We ran r2SCAN+rVV10 on Hf2N3Rb (space group P-3m1) and found that its unit-cell volume is 85.80 Å³ and its number of atoms in the cell is 6.
When N4YZr3 (space group Cmmm) is calculated with MACE-MPA-0 (machine-learned potential), the unit cell volume is 203.9 Å³ and the number of formula units Z is 2.
When I6K3O18Sc (space group P-1) is calculated with DFT (r2SCAN), the cell volume V is 466.5 Å³ and the number of formula units Z is 1.
When MgZrIrNi (space group F-43m) is calculated with r2SCAN-L, the volume of the conventional unit cell (16 atoms) is 254.6 Å³.
When Fe2GaMn (space group Immm) is calculated with DFT (r2SCAN), the volume of the conventional unit cell (8 atoms) is 102.5 Å³.
We ran DFT (PBE) on SnGeO4 (space group P21/c) and found that its unit cell volume is 133.5 Å³, its number of atoms in the cell is 12 and its volume per atom is 11.13 Å³.
We ran DFT (LDA) on As2B3GaN2 (space group Pmm2) and found that its cell volume is 105.9 Å³ and its number of formula units Z is 1.
When Si2TaZr (space group Pmn21) is calculated with PET-MAD-S 1.6 (machine-learned potential), the unit cell volume is 129.5 Å³ and the number of formula units Z is 2.
We ran DFT (r2SCAN) on MoW3 (space group Ama2) and found that its volume of the unit cell is 258.2 Å³ and its number of formula units Z is 4.
We ran DFT (r2SCAN) on GaIMnO6 (space group P-31c) and found that its cell volume is 204.8 Å³ and its number of atoms in the cell is 18.
We ran optB88-vdW on platinum monogermanide (space group P63mc) and found that its unit-cell volume (Z = 2) is 74.05 Å³ and its volume per atom is 18.51 Å³.
When AuF3 (space group R-3m) is calculated with DFT (LDA), the unit cell volume (hexagonal axes, 12 atoms) is 210.4 Å³ and the volume per atom is 17.53 Å³.
We ran PET-OMat-S (machine-learned potential) on Pb2TiTaO6 (space group P4/mmm) and found that its cell volume is 132.0 Å³ and its number of atoms in the cell is 10.
When AsPSn2 (space group R3m) is calculated with rev-vdW-DF2, the cell volume (hexagonal axes) is 335.2 Å³ and the number of formula units Z is 3.
We ran MACE-MPA-0 (machine-learned potential) on In4P3Sb (space group P3m1) and found that its unit cell volume (8 atoms) is 230.3 Å³.
When Zr4N3 (space group Cmmm) is calculated with DFT (r2SCAN), the unit cell volume (Z = 2) is 193.9 Å³.